When the random-alloy phase of SrRu0.75V0.25O3 [Pm-3m] is calculated with r2SCAN+U, the mixing energy per atom (ΔE_mix) is -18.4 meV per atom, the regular-solution coefficient of the mixing energy is -0.491 eV per shared site, the net spin magnetic moment per atom is 0.35 μ_B/atom, the ρ_calc is 6.22 g/cc and the deviation from Vegard's law, (V − V_Vegard)/V_Vegard is -0.2 %. We ran r2SCAN+rVV10 on the random-alloy phase of Ti0.762V0.238Te2 [P-3m1] and found that its mixing energy per atom (ΔE_mix) is -4.8 meV per atom, its regular-solution coefficient of the mixing energy is -0.079 eV per shared site, its net spin magnetic moment per atom is 0.15 μ_B/atom, its ρ_calc is 6.22 g/cc and its deviation from Vegard's law, (V − V_Vegard)/V_Vegard is 0.2 %. When the random-alloy phase of Zr5Si0.75Ga2.25 [P63/mcm] is calculated with r²SCAN, the mixing energy per atom (ΔE_mix) is -6.4 meV per atom, the regular-solution coefficient of the mixing energy is -0.090 eV per shared site, the net spin magnetic moment per atom is 0.05 μ_B/atom, the ρ_calc is 6.55 g/cc and the deviation from Vegard's law, (V − V_Vegard)/V_Vegard is -0.2 %. When the random-alloy phase of Rh0.222Al3.778C3 [R-3m] is calculated with r²SCAN, the mixing energy per atom (ΔE_mix) is 60.5 meV per atom, the regular-solution coefficient of the mixing energy is 2.017 eV per shared site, the ρ_calc is 3.30 g/cc and the deviation from Vegard's law, (V − V_Vegard)/V_Vegard is 0.5 %. When the random-alloy phase of Y0.25La0.75NbO4 [C2/c] is calculated with r²SCAN, the mixing energy per atom (ΔE_mix) is 7.4 meV per atom, the regular-solution coefficient of the mixing energy is 0.237 eV per shared site, the ρ_calc is 5.78 g/cc and the deviation from Vegard's law, (V − V_Vegard)/V_Vegard is 0.1 %. When a random alloy of Si2.25Fe0.75N4 [P63/m] is calculated with r²SCAN, the mixing energy per atom (ΔE_mix) is 89.1 meV per atom, the regular-solution coefficient of the mixing energy is 1.109 eV per shared site, the ρ_calc is 3.49 g/cc and the deviation from Vegard's law, (V − V_Vegard)/V_Vegard is 2.5 %. When the random-alloy phase of Mg0.625Zn0.375V2O4 [I41/a] is calculated with r2SCAN+U, the mixing energy per atom (ΔE_mix) is -0.4 meV per atom, the regular-solution coefficient of the mixing energy is -0.011 eV per shared site, the net spin magnetic moment per atom is 0.00 μ_B/atom, the ρ_calc is 4.57 g/cc and the deviation from Vegard's law, (V − V_Vegard)/V_Vegard is 0.0 %. We ran r2SCAN+rVV10 on the random-alloy phase of Pd0.5Pt0.5Te2 [P-3m1] and found that its mixing energy per atom (ΔE_mix) is 1.6 meV per atom, its regular-solution coefficient of the mixing energy is 0.020 eV per shared site, its ρ_calc is 9.07 g/cc and its deviation from Vegard's law, (V − V_Vegard)/V_Vegard is 0.2 %.